{"compound": "V₂GaC(0001) (P6₃/mmc)/Al₄C₃(0001) (R-3m) stack", "method": "r²SCAN+rVV10", "remark": "this method failed a lab check: work of separation", "work of separation [J/m²]": 2.08}